Simulation summary

r²SCAN+U predicts that VAlZnO4 [No. 74] has a shear modulus of 87.3 GPa, a Young's modulus of 228 GPa, a Poisson ratio of 0.31, a density of 4.89 g/cm³, a hydrostatic bulk modulus of 197 GPa and a universal anisotropy index of 0.41. DFT (r2SCAN) gives SnZn2GeP4 [No. 82] a shear modulus of 48.6 GPa, a Young's modulus of 121 GPa, a Poisson ratio of 0.24, a density of 4.36 g/cm³, a hydrostatic bulk modulus of 78.6 GPa and a universal anisotropy index of 0.50.